Computed values

## tetragonal SrAg<sub>3</sub>Ga (space group I4mm)
DFT (r2SCAN) results
E above hull: 62 meV/atom
cohesive energy (E<sub>coh</sub>): 2.88 eV per atom
D(E<sub>F</sub>): 0.45 per eV per atom
band-structure Sommerfeld coefficient γ<sub>band</sub>: 5.30 mJ/(mol K²)
D<sub>calc</sub>: 7.06 g/cm³

## rhombohedral La<sub>5</sub>BiSb<sub>4</sub> (space group R-3m)
r2SCAN+rVV10 results
E above hull: 0.0 meV/atom
cohesive energy (E<sub>coh</sub>): 4.96 eV per atom
D(E<sub>F</sub>): 0.08 per eV per atom
band-structure Sommerfeld coefficient γ<sub>band</sub>: 1.8 mJ/(mol K²)
D<sub>calc</sub>: 6.57 g/cm³
formation energy with SOC: -1.480 eV per atom